Calculated properties

According to DFT-PBEsol, trigonal HgSe2Te2Zn3 (P3m1) has a cell volume of 213.1 Å³ and a number of atoms in the cell of 8.